DFT results

When Cu$_{12}$Sb$_{4}$S$_{13}$ (No. 217) is calculated with HSE06, the calculated band gap in one spin channel is 2.28 eV.
We ran HSE06 on SnFe$_{2}$Sr$_{3}$O$_{9}$ (No. 164) and found that its calculated band gap in one spin channel is 2.72 eV.
When Na5NpSe6 (C2/m) is calculated with HSE06, the calculated band gap in one spin channel is 3.12 eV.
We ran HSE06 on MgNaFr$_{2}$F$_{6}$ (No. 225) and found that its calculated band gap in one spin channel is 9.01 eV.
When La2NiFeO6 (C2/m) is calculated with HSE06, the calculated band gap in one spin channel is 3.75 eV.
When Pt2GaCrO8 (Cmmm) is calculated with HSE06, the calculated band gap in one spin channel is 2.54 eV.
We ran HSE06 on Mn$_{2}$CuRbCl$_{7}$ (No. 119) and found that its calculated band gap in one spin channel is 5.26 eV.
When Cu3TiF8 (C222) is calculated with HSE06, the calculated band gap in one spin channel is 2.70 eV.
We ran HSE06 on FeCeSrBaO$_{6}$ (No. 216) and found that its calculated band gap in one spin channel is 3.57 eV.
When Ti$_{2}$ScSr$_{3}$O$_{9}$ (No. 164) is calculated with HSE06, the calculated band gap in one spin channel is 4.40 eV.
We ran HSE06 on Ta$_{2}$FeK$_{3}$O$_{9}$ (No. 164) and found that its calculated band gap in one spin channel is 5.37 eV.
When EuTe (No. 221) is calculated with HSE06, the calculated band gap in one spin channel is 1.18 eV.
We ran HSE06 on Gd2ZnFeO6 (R-3) and found that its calculated band gap in one spin channel is 3.85 eV.
We ran HSE06 on Rb6SiF12 (R-3) and found that its calculated band gap in one spin channel is 8.64 eV.
When Mg2FePtO6 (R3) is calculated with HSE06, the calculated band gap in one spin channel is 3.75 eV.
We ran HSE06 on Sr2NiFeO6 (Fm-3m) and found that its calculated band gap in one spin channel is 2.60 eV.
When CsAg2CeF8 (I422) is calculated with HSE06, the calculated band gap in one spin channel is 3.02 eV.
We ran HSE06 on NpAgNa$_{2}$Se$_{4}$ (No. 10) and found that its calculated band gap in one spin channel is 2.75 eV.
When TiFeSr$_{3}$O$_{7}$ (No. 107) is calculated with HSE06, the calculated band gap in one spin channel is 2.27 eV.
We ran HSE06 on CuLi$_{2}$Rb$_{3}$F$_{9}$ (No. 164) and found that its calculated band gap in one spin channel is 3.57 eV.
When Pt2ScO6 (P-31m) is calculated with HSE06, the calculated band gap in one spin channel is 3.62 eV.
We ran HSE06 on Cu$_{2}$KF$_{8}$ (No. 97) and found that its calculated band gap in one spin channel is 4.16 eV.
We ran HSE06 on Cr$_{5}$CuSe$_{8}$ (No. 216) and found that its calculated band gap in one spin channel is 2.37 eV.
When CrCs$_{2}$I$_{4}$ (No. 139) is calculated with HSE06, the calculated band gap in one spin channel is 4.35 eV.